Computed values

Within r2SCAN+U+rVV10, Rb2LiMoCl6 (P-3m1) is found to have a largest atomic magnetic moment of 2.12 Bohr magnetons, a saturation magnetisation μ_0M_s of 0.00 T and an energy of the lowest non-ferromagnetic order relative to the ferromagnetic state of -3 meV per magnetic atom.